Computed values

At the PBEsol level, Mn incorporated on the Cr sublattice in RbMgCrF$_{6}$ [P312, No. 149] (1 in 6) shows a net spin moment of the cell of 19 μB and a largest spin moment on one atom of 3.331 μB.
According to HSE06, ordered BaTe$_{0.5}$Se$_{1.5}$ [Immm, No. 71] has a calculated band gap with spin-orbit coupling of 0.00 eV.
According to r²SCAN+rVV10, Sr2CaLaS4 [P2/m] (remark: metallic, and in good metals electrons carry most of the heat) has a bulk over shear modulus of 1.60, a longitudinal sound speed of 5.47 km/s, a transverse sound speed of 3.20 km/s, a mean sound speed of 3.55 km/s, a Debye temperature of 359 K and a minimum lattice thermal conductivity of 0.76 W/(m K).
According to r2SCAN, Sr2AgSn3 [Cm] has a mean Bader charge (Sr) of 1.35 e, a mean Bader charge (Ag) of -0.61 e and a mean Bader charge (Sn) of -0.69 e.
According to r²SCAN+rVV10, P-6m2 TaN(11-20) on P63/mmc V2AlC(0001) has a work of separation of 4.90 J/m², a shortest distance across of 2.10 Å and a contact potential of -0.28 eV.
According to r²SCAN+U+rVV10, TlFe$_{2}$Br$_{6}$Cl$_{2}$ [P-3, No. 147] has an energy above hull of 107 meV/atom, a density of 3.83 g/cm³ and a formation energy with spin-orbit coupling of -0.662 eV/atom.
At the r2SCAN level, Cs2Te4O9 [I-42d] shows a mean Bader charge (Cs) of 0.90 e, a mean Bader charge (Te) of 2.35 e and a mean Bader charge (O) of -1.24 e.
At the r²SCAN with HSE06 band edges level, K on Ba's site in BaZn2O3 [Immm] (remark: further charges may be stable) shows a transition level above valence band (0/-1) of 0.20 eV and a transition level below conduction band (0/-1) of 2.95 eV.